Cu3PS4 in #6 by PET-OMAD-S (machine-learned potential) => conventional cell volume 136.4 Å³, number of atoms in the cell 8, volume per atom 17.05 Å³
NaGaS2 in #164 by DFT-PBEsol => conventional cell volume (Z = 1) 73.89 Å³, volume per atom 18.47 Å³
V3Si4O10F2 in C2/m by r²SCAN+rVV10 => conventional cell volume 452.2 Å³, number of atoms in the cell 38
CrOCl in #59 by r²SCAN+U+rVV10 => conventional cell volume (6 atoms) 94.86 Å³, volume per atom 15.81 Å³
SrCaRu4Ga10 in #12 by r²SCAN+D3(BJ)-ATM => conventional cell volume (32 atoms) 574.2 Å³
Ge4S2SeTe in #6 by DFT (LDA) => conventional cell volume 171.8 Å³, number of formula units Z 1
Gd2IrTe in Cmcm by r²SCAN+rVV10 => conventional cell volume (16 atoms) 412.6 Å³
MnZn2Te3 in #8 by PET-OMat-S (machine-learned potential) => conventional cell volume 362.7 Å³, number of formula units Z 2, volume per atom 30.23 Å³
Ga7Te8Cl5 in #1 by r²SCAN+rVV10 => conventional cell volume 671.8 Å³, number of atoms in the cell 20, volume per atom 33.59 Å³
CdBi2 in #191 by revTPSS => conventional cell volume (Z = 1) 86.99 Å³
Pt2CuAl in #123 by DFT-r2SCAN => conventional cell volume 55.06 Å³, number of atoms in the cell 4
Zr3Nb2Si5 in #63 by DFT-r2SCAN => conventional cell volume (40 atoms) 666.0 Å³